First-principles data

crystal & symmetry & case & functional & result \\
\hline
TiAgB & No. 63 & - & MACE-MPA-0 (machine-learned potential) & lowest zone-center optical phonon frequency (negative if imaginary) 108.0 cm-1 \\
ZnPSeS2 & C2/m & - & PET-OMAD-S+D3(BJ) (machine-learned potential) & lowest zone-center optical phonon frequency (negative if imaginary) 43.77 cm-1 \\
PbGe$_2$Si$_2$ & No. 160 & with the lattice vectors of SnGe$_2$Si$_2$ & r²SCAN & lowest zone-center optical phonon frequency (negative if imaginary) 32.10 cm-1 \\
ScIn$_2$AlN$_4$ & No. 38 & - & PBEsol & lowest zone-center optical phonon frequency (negative if imaginary) 84.88 cm-1; mean electronic dielectric constant ε$_∞$ 6.799; lattice thermal conductivity at 300 K, averaged over x, y and z 52.30 W/(m K); κ$_l$,avg (300 K, no isotope scattering) 52.62 W/(m K); long-wavelength index of refraction (isotropic average) 2.608 \\
Na2AcYS4 & P2/m & - & PET-MAD-S 1.6 (machine-learned potential) & lowest zone-center optical phonon frequency (negative if imaginary) 64.09 cm-1 \\
CdSiN$_2$ & No. 122 & at p = 20 GPa & r²SCAN & lowest zone-center optical phonon frequency (negative if imaginary) 135.1 cm-1; mean electronic dielectric constant ε$_∞$ 5.149; long-wavelength index of refraction (isotropic average) 2.269 \\
PbCdSnS3 & P3m1 & - & PBEsol & lowest zone-center optical phonon frequency (negative if imaginary) 55.17 cm-1 \\
CaAgSeCl & No. 166 & (0001)-plane biaxial strain: +3%, cell clamped out of plane & HSE06+D3 & lowest zone-center optical phonon frequency (negative if imaginary) 39.18 cm-1 \\
TlAgS & No. 187 & - & MACE-MPA-0 (machine-learned potential) & lowest zone-center optical phonon frequency (negative if imaginary) 30.17 cm-1 \\
HfZrAg$_2$Cu$_2$Al$_2$ & No. 115 & - & PET-OMAD-S (machine-learned potential) & lowest zone-center optical phonon frequency (negative if imaginary) 27.62 cm-1 \\
CsNaZnO$_2$ & No. 15 & - & r2SCAN+D3(BJ) & lowest zone-center optical phonon frequency (negative if imaginary) 58.51 cm-1; mean electronic dielectric constant ε$_∞$ 3.500; long-wavelength index of refraction (isotropic average) 1.871 \\
WInO$_4$ & No. 14 & -3.6% strain applied along the [100] axis & r²SCAN & lowest zone-center optical phonon frequency (negative if imaginary) 87.75 cm-1 \\
Sr$_5$CdO$_6$ & No. 12 & - & PBEsol & lowest zone-center optical phonon frequency (negative if imaginary) 75.91 cm-1; mean electronic dielectric constant ε$_∞$ 4.232; long-wavelength index of refraction (isotropic average) 2.057 \\
RbReCl6 & R-3 & on the lattice of CsReCl6 & r²SCAN & lowest zone-center optical phonon frequency (negative if imaginary) 36.13 cm-1 \\
BaInAlGe$_2$ & No. 156 & - & r²SCAN & lowest zone-center optical phonon frequency (negative if imaginary) 53.27 cm-1 \\
Cd4LaY & F-43m & - & HSE06 & lowest zone-center optical phonon frequency (negative if imaginary) 60.56 cm-1 \\
CdHg$_3$ZnS$_5$ & No. 160 & - & BEEF-vdW & lowest zone-center optical phonon frequency (negative if imaginary) 16.79 cm-1 \\
LaPd$_4$Cu & No. 65 & - & PBEsol & lowest zone-center optical phonon frequency (negative if imaginary) 39.79 cm-1 \\
BiSbSTe$_2$ & No. 8 & - & rVV10 & lowest zone-center optical phonon frequency (negative if imaginary) 13.03 cm-1 \\
Ba2ZnAgN & P4/mmm & - & PBEsol & lowest zone-center optical phonon frequency (negative if imaginary) 38.65 cm-1 \\
Se$_4$O$_9$ & No. 148 & biaxially strained by -3% in the (0001) plane & r2SCAN+D3(BJ) & lowest zone-center optical phonon frequency (negative if imaginary) 78.94 cm-1 \\
Na$_2$HgBr$_2$I$_2$ & No. 1 & - & PBEsol & lowest zone-center optical phonon frequency (negative if imaginary) 25.18 cm-1; mean electronic dielectric constant ε$_∞$ 3.397; long-wavelength index of refraction (isotropic average) 1.843 \\
Sc$_6$WO$_{12}$ & No. 148 & shear strain of +5.4% between the [1-100] and [0001] directions & HSE06 & lowest zone-center optical phonon frequency (negative if imaginary) 124.6 cm-1 \\
Lu2IClBr4 & P1 & on the lattice of In2IClBr4 & HSE06+D3(BJ) & lowest zone-center optical phonon frequency (negative if imaginary) 44.54 cm-1 \\
WRu$_3$Si$_4$ & No. 146 & shear strain of +0.75% between the [11-20] and [1-100] directions & PBEsol & lowest zone-center optical phonon frequency (negative if imaginary) 137.8 cm-1 \\
NbPtGa & F-43m & - & vdW-DF3-opt1 & lowest zone-center optical phonon frequency (negative if imaginary) 186.8 cm-1 \\
KLi$_2$CuO$_2$ & No. 139 & - & SOGGA & lowest zone-center optical phonon frequency (negative if imaginary) -48.52 cm-1 \\
TiTe$_2$ & No. 227 & - & PBEsol & lowest zone-center optical phonon frequency (negative if imaginary) 74.59 cm-1 \\
In$_2$Al$_3$As$_3$Bi$_2$ & No. 44 & with the lattice vectors of In$_2$Al$_3$As$_3$Sb$_2$ & SevenNet-0 (machine-learned potential) & lowest zone-center optical phonon frequency (negative if imaginary) 24.57 cm-1 \\
Mg$_2$HfPt$_3$ & No. 123 & - & MACE-MPA-0 (machine-learned potential) & lowest zone-center optical phonon frequency (negative if imaginary) 66.25 cm-1 \\
PdPt$_5$Ag$_2$ & No. 71 & +0.8% strain applied along the [001] axis & r²SCAN & lowest zone-center optical phonon frequency (negative if imaginary) 73.28 cm-1 \\
ZrHfPt & No. 129 & with the lattice vectors of ZrTiPt & HSE06 & lowest zone-center optical phonon frequency (negative if imaginary) 86.10 cm-1 \\